First-principles data

Calculations on ScZr2Cu (Immm) with r²SCAN yield a mean Bader basin volume V_Bader of Sc of 13.2 Å^3, a mean Bader basin volume V_Bader of Zr of 22.8 Å^3 and a mean Bader basin volume V_Bader of Cu of 23.3 Å^3.
Calculations on PF4 (#1) with rev-vdW-DF2 yield an electron band mass of 1.21 m0.
With r²SCAN, we obtain for ScZrGa4 (#44) a single-crystal elastic constant C11 of 195 GPa, a single-crystal elastic constant C12 of 73.6 GPa, a single-crystal elastic constant C13 of 71.6 GPa, a single-crystal elastic constant C22 of 188 GPa, a single-crystal elastic constant C23 of 52.2 GPa and a single-crystal elastic constant C33 of 170 GPa.
Calculations on the (110) facet of MgVRu2 (#123) (8.4 Å film) with GGA-PBEsol yield a surface energy σ of 2.43 J/m2.
Calculations on the (311) surface of ScNi4Au (F-43m) with r²SCAN yield a surface energy σ of 2.03 J/m2.
Calculations on CaCrIrO6 (P-31c) with r²SCAN yield an in-plane (ab) hole effective mass of 4.0 m0 and an effective hole mass along the crystallographic c axis of 5.5 m0.
Calculations on the (001) facet of Hf2Co2Ir2GaAl (#115) (top layer a half-occupied layer of HfGa, then CoIr) with r²SCAN yield a local magnetic moment of the topmost Co atoms of 1.58 Bohr magnetons.
With r²SCAN, we obtain for Ca4TbO(BO3)3 (#8) a mean on-site interatomic force constant (IFC) for Ca of 142 N/m, a mean on-site interatomic force constant (IFC) for Tb of 228 N/m, a mean on-site interatomic force constant (IFC) for B of 626 N/m and a mean on-site interatomic force constant (IFC) for O of 290 N/m.
Calculations on 189Os Mössbauer spectroscopy of LiBa3Os2O9 (#194) with r²SCAN yield an Os isomer shift relative to a ¹⁸⁹Ir source of -0.75 mm/s.
Calculations on the O–P complex (O_N–P_Si) in β-Si3N4 with PBE0 (remark: the host may rearrange around O_N(-1)) yield a complex binding energy (positive = bound) for (O_N-P_Si)^{×} formed from O_N′ + P_Si^{•} of 3.01 eV and a complex binding energy (positive = bound) for (O_N-P_Si)′′ formed from O_N′ + P_Si′ of 1.99 eV.
Calculations on CaScAlSiO6 (#5) (at 600 K) with r²SCAN yield a frequency at 50% cumulative lattice thermal conductivity of 82 cm⁻¹ and a frequency at 90% cumulative lattice thermal conductivity of 281 cm⁻¹.
Calculations on RbScPH (P63mc) with GGA-PBEsol yield a compression modulus of 31 GPa.